Simulation summary

orthorhombic Tb3NiSi2(101) slab (Pnma), Tb termination above Tb and TbSi | DFT-r2SCAN | average surface stress (fxx + fyy)/2 (positive in tension): 0.8 N/m
monoclinic Y2Fe2Si2C(001) slab (C2/m), YSi termination above Fe | DFT-r2SCAN | average surface stress (fxx + fyy)/2 (positive in tension): 1.0 N/m